Computed values

When Mg5CoS6 [C2/m] is calculated with optB88-vdW+SOC (remark: another spin order may be lower), the total spin moment is 2.82 μB per formula unit.

We ran GGA-PBEsol on ThCr2Si2-type Fe2NpGe2 (remark: doubtful; another spin order may be lower) and found that its total magnetic moment per formula unit is 2.71 μB.

We ran r2SCAN+rVV10 on Ti4CoTe8 [C2/m, no. 12] and found that its total magnetic moment is 1.73 μB/formula unit.

When Rh2Co3Ni [P3m1] is calculated with PBEsol+SOC (remark: another spin order may be lower), the total magnetic moment is 6.14 μB/formula unit.